Fe2Mn5S8 in Amm2, no. 38
functional: r2SCAN+rVV10
net magnetic moment: 5.00 μB per formula unit

Co2Sr2Si2C in C2/m, no. 12
functional: r²SCAN
net magnetic moment: 0.00 μB per formula unit

SnRuSr2O6 in P4/mbm, no. 127
functional: LDA
remark: another spin order may be lower
net magnetic moment: 0.87 μB per formula unit

baddeleyite-type NbON in P21/c
functional: r²SCAN
net magnetic moment: 0.00 μB per formula unit

HfVSe4 in P-3m1
functional: r²SCAN
remark: another spin order may be lower
net magnetic moment: 1.10 μB per formula unit

rocksalt yttrium monosulfide
functional: r²SCAN
net magnetic moment: 0.00 μB per formula unit

Co2YP2 in I4/mmm, no. 139
functional: HSE12s
remark: other calculations of this phase find no net moment
net magnetic moment: 2.01 μB per formula unit

NbU4N5 in I4/m, no. 87
functional: r²SCAN
net magnetic moment: 6.38 μB per formula unit

CoFe3B2 in Fmm2, no. 42
functional: PBE
net magnetic moment: 6.37 μB per formula unit

NbSc7N8 in Fm-3m, no. 225
functional: r²SCAN
net magnetic moment: 0.00 μB per formula unit

CuNpNO in P4/nmm, no. 129
functional: PBEsol
remark: another spin order may be lower
net magnetic moment: 3.0 μB per formula unit

Sc6AlBi2 in P-62m
functional: r²SCAN
net magnetic moment: 5.64 μB per formula unit

Sc2PCl2 in R-3m, no. 166
functional: r2SCAN+rVV10
net magnetic moment: 0.00 μB per formula unit

TlUF5 in P21/c
functional: r2SCAN+U
net magnetic moment: 2.00 μB per formula unit

LaLuRu2O6 in R3
functional: r²SCAN
remark: another spin order may be lower
net magnetic moment: 2.0 μB per formula unit

Zr5U4C9 in I4/mmm, no. 139
functional: PBEsol
net magnetic moment: 0.00 μB per formula unit